Calculations on Ni<sub>3</sub>O<sub>2</sub> (R-3m) with DFT-PBEsol yield a unit-cell volume (hexagonal axes, 15 atoms) of 161.8 Å³.
Calculations on Al2AsBi (I-42d) with MACE-MPA-0 (machine-learned potential) yield a unit cell volume (16 atoms) of 445.3 Å³ and a volume per atom of 27.83 Å³.
With BEEF-vdW, we obtain for cubic perovskite CsMgCl3 (Pm-3m) a unit cell volume of 137.7 Å³ and a number of atoms in the cell of 5.
With r2SCANh, we obtain for GaO<sub>9</sub>Ta<sub>3</sub> (Pmc2<sub>1</sub>) a cell volume of 312.0 Å³ and a number of atoms in the cell of 26.
With rev-vdW-DF2, we obtain for BaFeCO2 (P4/mmm) a volume of the unit cell of 63.68 Å³ and a number of formula units Z of 1.
With DFT-r2SCAN, we obtain for Ti5N4 (I4/m) a conventional cell volume of 189.8 Å³ and a number of formula units Z of 2.
Calculations on CSTi<sub>2</sub> (P6<sub>3</sub>/mmc) with HSE06+D3 yield a cell volume V of 93.52 Å³, a number of formula units Z of 2 and a volume per atom of 11.69 Å³.
With SevenNet-l3i5 (machine-learned potential), we obtain for WC-type MoP a unit-cell volume of 29.20 Å³ and a number of formula units Z of 1.
With PET-OMat-S (machine-learned potential), we obtain for N<sub>4</sub>Ti<sub>2</sub>VZr (P2/m) a volume of the conventional unit cell of 80.91 Å³, a number of atoms in the cell of 8 and a volume per atom of 10.11 Å³.
With DFT-r2SCAN, we obtain for NaCr2H5 (I4mm) a cell volume V (Z = 2) of 169.8 Å³.
With DFT-r2SCAN, we obtain for As2S9 (R32) a unit cell volume (hexagonal axes) of 1223 Å³ and a number of formula units Z of 3.
With DFT-PBEsol, we obtain for Ag<sub>3</sub>Sc<sub>3</sub>Se<sub>5</sub>Te (P31m) a volume of the unit cell of 258.5 Å³, a number of formula units Z of 1 and a volume per atom of 21.54 Å³.